When tetragonal N5 Th1 Y4 (I4/mmm, no. 139) is calculated with r2SCAN meta-GGA, the bulk modulus is 172 GPa. When CrZr2O6 (P-1) is calculated with r2SCAN+U+rVV10, the bulk modulus is 244 GPa. When orthorhombic Co3 Y2 (Immm, no. 71) is calculated with r2SCAN meta-GGA, the bulk modulus is 94 GPa. We ran r2SCAN meta-GGA on tetragonal ordered Ta0.5Nb0.5Mn2Sn (P4/mmm, no. 123) and found that its bulk modulus is 121 GPa.